Computed values

Na₂HCl in P4/mmm | PET-OMAD-S (machine-learned potential) | conventional cell volume 77.76 Å³ | number of formula units Z 1 | volume per atom 19.44 Å³
Sc3Ir3Co3AlIn2 in Imm2 | PET-OMat-S (machine-learned potential) | conventional cell volume 373.2 Å³ | number of atoms in the cell 24